Computed values

Be2HgTe4Zn [P3m1, No. 156] by DFT-PBEsol => unit cell volume 211.0 Å³, number of atoms in the cell 8, volume per atom 26.38 Å³
Al7CuP8S8TiZn7 [R3m, No. 160] by r2SCANh => unit cell volume (hexagonal axes, 96 atoms) 1918 Å³, volume per atom 19.98 Å³
Na2Mg5B4N8 [C222] by DFT-r2SCAN => unit cell volume 569.2 Å³, number of formula units Z 2
zircon-type AsLuO4 by PET-OMAD-S (machine-learned potential) => unit cell volume (Z = 4) 313.3 Å³, volume per atom 13.06 Å³
BiInTe3 [R3m, No. 160] by DFT-PBEsol => unit cell volume (hexagonal axes, 15 atoms) 462.0 Å³
IInTe [P21/c, No. 14] by r2SCAN+D3(BJ) => unit cell volume (Z = 4) 438.1 Å³
NbSi4Ti [Amm2, No. 38] by PET-OMat-S (machine-learned potential) => unit cell volume (12 atoms) 176.7 Å³
Nb2TaTe5 [C2/m, No. 12] by r2SCAN+rVV10 => unit cell volume 828.2 Å³, number of atoms in the cell 32